Calculated properties

| Formula | Symmetry | Functional | Enthalpy of formation [eV atom⁻¹] |
|---|---|---|---|
| CaN8 (calcium nitride) | P4/mmm | r²SCAN | -0.14 |
| Cu-Ta compound CuTa | Pm-3m | GGA-PBEsol | 0.19 |
| Tl3Bi2Mn2Br13 | P1 | r²SCAN | -0.97 |
| Sr-La-Tl compound SrLaTl2 | Fm-3m | GGA-PBE | -0.40 |